Mo3SeS5 (Pna21) was studied in HSE06+D3, where its wavenumber of the most intense infrared band calculated with HSE06 equals 406 cm^-1, its band strength A of the most intense infrared absorption with the HSE06 hybrid functional equals 69 km/mol per formula unit, its ΣI_IR/V (all modes, HSE06) equals 1.60 km/mol per Å³, its HSE06 IR intensity ratio I_max/ΣI equals 28 % and its highest zone-centre vibrational wavenumber from HSE06, excluding the LO shift equals 494 cm^-1.
Within HSE06, CaNiSi2O6 (C2/c) (remark: with a line 91% as strong at 954 cm⁻¹) is found to have a wavenumber of the most intense infrared band calculated with HSE06 of 882 cm^-1.